{"formula": "CuLaZn", "sg": "P-62m", "xc": "r2SCAN meta-GGA", "energy above hull (E_hull) [meV atom⁻¹]": 38, "energy of cohesion [eV per atom]": 3.36, "DOS(E_F) [per eV per atom]": 0.82, "unrenormalized Sommerfeld coefficient γ_0 [mJ/(mol K²)]": 5.79, "crystal density [g cm⁻³]": 7.09}
{"formula": "Ag2Al7Gd3", "sg": "R-3m", "xc": "r2SCAN meta-GGA", "energy above hull (E_hull) [meV atom⁻¹]": 0.0, "energy of cohesion [eV per atom]": 4.07, "DOS(E_F) [per eV per atom]": 0.34, "unrenormalized Sommerfeld coefficient γ_0 [mJ/(mol K²)]": 9.6, "crystal density [g cm⁻³]": 6.19}
{"formula": "Ca2ZnGa3Al4", "sg": "P-4m2", "xc": "r2SCAN meta-GGA", "energy above hull (E_hull) [meV atom⁻¹]": 44, "energy of cohesion [eV per atom]": 3.22, "DOS(E_F) [per eV per atom]": 0.21, "unrenormalized Sommerfeld coefficient γ_0 [mJ/(mol K²)]": 4.9, "crystal density [g cm⁻³]": 3.90}
{"formula": "BeO4Zn3", "sg": "I-42m", "xc": "r2SCAN meta-GGA", "heat capacity C_v at 50 K [J/(mol K)]": 22.4, "heat capacity C_v at 100 K [J/(mol K)]": 56.8, "heat capacity C_v at 200 K [J/(mol K)]": 111.2, "heat capacity C_v at 298 K [J/(mol K)]": 145.6, "heat capacity C_v at 600 K [J/(mol K)]": 182.4, "heat capacity C_v at 1000 K [J/(mol K)]": 192.8}
{"formula": "chalcocyanite (cupric sulfate) (CuSO4)", "experiment": "standard entropy = 109 J/(mol K)", "xc": "r2SCAN meta-GGA", "phonon entropy at 50 K [J/(mol K)]": 7.8, "phonon entropy at 100 K [J/(mol K)]": 28.2, "phonon entropy at 200 K [J/(mol K)]": 70.2, "phonon entropy at 298 K [J/(mol K)]": 105.0, "phonon entropy at 600 K [J/(mol K)]": 184.8, "phonon entropy at 1000 K [J/(mol K)]": 254.4}
{"formula": "Ba2ThSe4", "sg": "Pbam", "xc": "r2SCAN+rVV10, harmonic", "r2SCAN+rVV10 maximum phonon frequency ω_max [cm⁻¹]": 210, "r²SCAN-calculated S_vib at 298 K [J/(mol K)]": 303.8, "softest unstable phonon frequency calculated with the r2SCAN functional (negative, or 0 if there is none) [cm⁻¹]": 0}
{"formula": "B2MnRu5Ta2", "sg": "P4/mbm", "xc": "r2SCAN meta-GGA", "energy above hull (E_hull) [meV atom⁻¹]": 0.0, "energy of cohesion [eV per atom]": 6.81, "DOS(E_F) [per eV per atom]": 0.35, "unrenormalized Sommerfeld coefficient γ_0 [mJ/(mol K²)]": 8.3, "crystal density [g cm⁻³]": 12.32, "ΔH_f (incl. SOC) [eV per atom]": -0.515}
{"formula": "antifluorite distrontium silicide (Sr2Si)", "xc": "PET-OMAD-S (machine-learned potential)", "wavenumber of the lowest-lying optical phonon at the Brillouin zone centre (negative if imaginary) [cm⁻¹]": 122.3, "directionally averaged linear coefficient of thermal expansion (CTE) at 300 K [×10⁻⁶ K⁻¹]": 18.43, "thermodynamic Grüneisen parameter γ_th at 300 K": 1.365, "constant-pressure heat capacity (Cp) at 300 K [J/(mol K)]": 74.04, "entropy S at T = 298.15 K [J/(mol K)]": 125.40}